DFT results

Within DFT-r2SCAN, tetragonal Y2Pt4Al3Sn (P-4m2, tetragonal) is found to have an interband ε2 (3 eV) of 9.5 and an interband ε2 (5 eV) of 7.4.

orthorhombic Ni2InSn (Pmm2, orthorhombic) was studied in DFT-r2SCAN, where its interband ε2 (0.5 eV) equals 42, its interband ε2 (0.75 eV) equals 35, its interband ε2 (1 eV) equals 30, its interband ε2 (1.25 eV) equals 33, its interband ε2 (1.5 eV) equals 24 and its interband ε2 (2 eV) equals 11.

Within DFT-r2SCAN, orthorhombic Fe2Co3Si (Cmmm, orthorhombic) is found to have an interband ε2 (3 eV) of 17 and an interband ε2 (5 eV) of 6.5.

Within DFT-r2SCAN, orthorhombic Mg5NbIr6 (Immm, orthorhombic) is found to have an interband ε2 (3 eV) of 16 and an interband ε2 (5 eV) of 8.6.

Within DFT-r2SCAN, cubic Cr3Ni (Pm-3n, cubic) is found to have an interband ε2 (0.5 eV) of 89, an interband ε2 (0.75 eV) of 54, an interband ε2 (1 eV) of 40, an interband ε2 (1.25 eV) of 32, an interband ε2 (1.5 eV) of 29 and an interband ε2 (2 eV) of 29.

Within DFT-r2SCAN, cubic MgRh6Ir (Fm-3m, cubic) is found to have an interband ε2 (0.5 eV) of 189, an interband ε2 (0.75 eV) of 97, an interband ε2 (1 eV) of 61, an interband ε2 (1.25 eV) of 53, an interband ε2 (1.5 eV) of 41 and an interband ε2 (2 eV) of 23.

tetragonal Mg5PdAu2In2 (P4/mbm, tetragonal) was studied in DFT-r2SCAN, where its interband ε2 (0.5 eV) equals 164, its interband ε2 (0.75 eV) equals 97, its interband ε2 (1 eV) equals 52, its interband ε2 (1.25 eV) equals 34, its interband ε2 (1.5 eV) equals 26 and its interband ε2 (2 eV) equals 14.

Within DFT-r2SCAN, monoclinic Ti2PtGe2 (C2/m, monoclinic) is found to have an interband ε2 (3 eV) of 15 and an interband ε2 (5 eV) of 11.